First-principles data

At the r²SCAN level, Ba2 Cu1 F2 O2 [No. 139] shows a phonon entropy at 50 K of 17.5 J/(mol K), a phonon entropy at 100 K of 64.4 J/(mol K), a phonon entropy at 200 K of 147.0 J/(mol K), a phonon entropy at 298 K of 206.5 J/(mol K), a phonon entropy at 600 K of 322.0 J/(mol K) and a phonon entropy at 1000 K of 409.5 J/(mol K).
At the r²SCAN level, Ca3N2 [C2/m] shows a phonon entropy at 50 K of 7.5 J/(mol K), a phonon entropy at 100 K of 29.5 J/(mol K), a phonon entropy at 200 K of 79.5 J/(mol K), a phonon entropy at 298 K of 119.0 J/(mol K), a phonon entropy at 600 K of 199.5 J/(mol K) and a phonon entropy at 1000 K of 261.5 J/(mol K). As measured, Ca3N2 (Ia-3) has a standard entropy of 100 J/(mol K) (298 K).
According to r2SCAN+rVV10, Sr3Ga2As4 [C2/c] has a phonon entropy at 50 K of 44.1 J/(mol K), a phonon entropy at 100 K of 130.5 J/(mol K), a phonon entropy at 200 K of 260.1 J/(mol K), a phonon entropy at 298 K of 343.8 J/(mol K), a phonon entropy at 600 K of 497.7 J/(mol K) and a phonon entropy at 1000 K of 611.1 J/(mol K).
According to r²SCAN, In1 N1 Sm3 [No. 221] has a phonon entropy at 50 K of 28.0 J/(mol K), a phonon entropy at 100 K of 76.5 J/(mol K), a phonon entropy at 200 K of 145.0 J/(mol K), a phonon entropy at 298 K of 190.0 J/(mol K), a phonon entropy at 600 K of 274.0 J/(mol K) and a phonon entropy at 1000 K of 337.0 J/(mol K).
At the r2SCAN+rVV10 level, InBi [P4/nmm] shows a phonon entropy at 50 K of 27.8 J/(mol K), a phonon entropy at 100 K of 55.8 J/(mol K), a phonon entropy at 200 K of 88.4 J/(mol K), a phonon entropy at 298 K of 107.8 J/(mol K), a phonon entropy at 600 K of 142.4 J/(mol K) and a phonon entropy at 1000 K of 168.0 J/(mol K).
According to r²SCAN, half-Heusler MgCuSb [No. 216] has a phonon entropy at 50 K of 9.6 J/(mol K), a phonon entropy at 100 K of 34.2 J/(mol K), a phonon entropy at 200 K of 75.3 J/(mol K), a phonon entropy at 298 K of 102.9 J/(mol K), a phonon entropy at 600 K of 153.6 J/(mol K) and a phonon entropy at 1000 K of 191.4 J/(mol K).
At the r2SCAN+U level, Hf1 O6 Ta1 V1 [No. 102] shows a phonon entropy at 50 K of 10.8 J/(mol K), a phonon entropy at 100 K of 41.4 J/(mol K), a phonon entropy at 200 K of 110.7 J/(mol K), a phonon entropy at 298 K of 171.9 J/(mol K), a phonon entropy at 600 K of 306.0 J/(mol K) and a phonon entropy at 1000 K of 414.9 J/(mol K).
At the r²SCAN level, Ga3 Pd1 Sr1 [No. 63] shows a phonon entropy at 50 K of 22.5 J/(mol K), a phonon entropy at 100 K of 71.5 J/(mol K), a phonon entropy at 200 K of 145.0 J/(mol K), a phonon entropy at 298 K of 192.0 J/(mol K), a phonon entropy at 600 K of 277.5 J/(mol K) and a phonon entropy at 1000 K of 340.5 J/(mol K).